DFT results

crystal  symmetry  functional  formation energy [eV per atom]
SrAl3  P63/mmc  r²SCAN  -0.2
tetragonal MgCdSn<sub>2</sub>P<sub>4</sub>  I-4  r²SCAN  -0.3
hexagonal BaMgAu  P-62m  r²SCAN  -0.6
tetragonal InAlSb<sub>2</sub>  I-42d  HSE06  -0.3
ilmenite-type CaSnO<sub>3</sub>  -  r²SCAN  -2.5
tetragonal La<sub>2</sub>Pd<sub>4</sub>GeP<sub>3</sub>  P4mm  r²SCAN  -1.0
tetragonal TiNi<sub>12</sub>Ge<sub>3</sub>  P4/mmm  r²SCAN  -0.3
YCu6Al6  Immm  r²SCAN  -0.4